First-principles data

| formula | space group | system | theory | remark | result |
|---|---|---|---|---|---|
| BiGeTe₂Zr₂ | P4̄m2 | - | rSCAN | - | near-Fermi-level density of states (DOS, window half-width ≈ 0.2 eV) 0.327 states/eV per atom |
| K2CrNp2S6 | C2/m | - | hybrid DFT (HSE06) | - | calculated bandgap energy 1.41 eV |
| SnPtGe | F-43m | neutral Sn vacancy, 24-atom cell, from the pure elements | AM05 | doubtful: it includes the strain energy of another functional's geometry | formation energy 1.46 eV |
| CsCl-type cesium iodide | - | Cs vacancy migration, 1- charge state | RPA+ on r2SCAN's orbitals | not checked against measurements | E_mig for a single NN jump of 4.62 Å 0.39 eV |
| HfNb₂Ti₄ | R3̄m | - | DFT (r2SCAN) | - | hafnium electric field gradient (V_zz) -12.6 ×10²¹ V/m²; EFG asymmetry parameter η at the Hf site 0.00; absolute value of the nuclear quadrupole coupling constant of hafnium 1024 MHz; highest pure quadrupole resonance frequency of hafnium 219 MHz; niobium electric field gradient (V_zz) -0.09 ×10²¹ V/m²; EFG asymmetry parameter η at the Nb site 0.00 |
| Ba2LaAuO6 | Fm-3m | electrons | HSE06 with spin–orbit coupling | - | thermoelectric power at 900 K and a carrier density of 1e+18 cm⁻³ -717 μV/K; thermoelectric power at 900 K and a carrier density of 1e+19 cm⁻³ -519 μV/K; thermoelectric power at 900 K and a carrier density of 1e+20 cm⁻³ -320 μV/K; thermoelectric power at 900 K and a carrier density of 1e+21 cm⁻³ -127 μV/K |
| CdHgTe₂ | Cm | calculated at 300 K | r2SCAN+rVV10 | - | frequency at 50% cumulative lattice thermal conductivity for 100 nm grains 32 cm^-1; frequency at 90% cumulative lattice thermal conductivity for 100 nm grains 78 cm^-1 |
| TaMo3Fe8 | P3m1 | - | DFT (r2SCAN) | - | mean atoms-in-molecules (AIM) basin volume for Ta 14.7 Å3; mean atoms-in-molecules (AIM) basin volume for Mo 16.0 Å3; mean atoms-in-molecules (AIM) basin volume for Fe 11.9 Å3 |
| AgF₆KSe | P312 | - | DFT (r2SCAN) | - | E(VB) − E(VB−1) 0.00 eV |
| AsC₂Sc₄Sn | P6̄m2 | - | DFT (r2SCAN) | - | real part of the dielectric function at 633 nm 2.7; imaginary permittivity ε″ at 633 nm 18 |
| EuIn₂Pd | Cmcm | - | DFT (r2SCAN) | - | μ_0M_s 0.88 T; spin polarisation at the Fermi level 44 % |
| Ga₃Pd₂Sr₄ | C2/m | - | DFT (r2SCAN) | - | elastic modulus c46 -7.9 GPa |